Task: estimate the HISS result for cubic ScNi4Cu in F-43m (P = 2 GPa) (remark: without LO-TO splitting).
Answer: highest zone-center phonon 406 cm-1

Task: estimate the r2SCAN+SOC result for Pd substituting for Rh (site 4 of 4) in W2Rh9Zn in P4/mmm (5.56% Pd).
Answer: density of states within about 0.4 eV of the Fermi level 0.727 states/eV per atom